Calculated properties

With PBEsol, we obtain for Cd2MnS3 [P63mc] (remark: not the ground state) a cell volume V (Z = 2) of 281.4 Å³ and a volume per atom of 23.45 Å³.
With r²SCAN+U, we obtain for PbTi2O6 [C2/m] a unit cell volume of 217.8 Å³ and a number of atoms in the cell of 18.
Calculations on Na2Ba4Mo2O11 [Amm2] with r2SCAN yield a volume of the unit cell (38 atoms) of 590.1 Å³.
Calculations on Sc3SiTe2 [C2/m] with r2SCAN yield a cell volume V (24 atoms) of 574.3 Å³.
With PBE, we obtain for BeGa2O4 [Fd-3m] a unit-cell volume of 520.2 Å³, a number of formula units Z of 8 and a volume per atom of 9.290 Å³.
Calculations on TiSi2O6 [C2] with PBEsol yield a volume of the conventional unit cell (18 atoms) of 263.4 Å³.
With r2SCAN, we obtain for ReIr2 [Cmcm] a volume of the unit cell of 171.0 Å³ and a number of atoms in the cell of 12.
With LDA, we obtain for aluminium sulphide [P-3m1] a unit cell volume (5 atoms) of 89.81 Å³.